Simulation summary

Formula	Symmetry	Theory	Result
rhombohedral SrPd2Ag intermetallic	R-3m, rhombohedral	DFT-r2SCAN	volume 20 Å³/atom
CdInPS	R3m	r2SCAN+rVV10 and r2SCAN	electron Frohlich coupling 0.264; electron polaron binding 10 meV; electron polaron mass 0.11 m_e; hole Frohlich coupling 0.556; hole polaron binding 22 meV; hole polaron mass 0.55 m_e
tetragonal lanthanum ruthenium germanide LaRu2Ge2	I4/mmm, tetragonal	DFT-r2SCAN	highest mode slope 2.6 cm-1/GPa; highest mode Gruneisen parameter 1.13; least Gruneisen parameter of modes from 50 cm-1 0.8; bulk modulus 122 GPa
tetragonal Hf3Pd12Zn intermetallic	P4/mmm, tetragonal	DFT-r2SCAN	states at the Fermi level 0.36 per eV per atom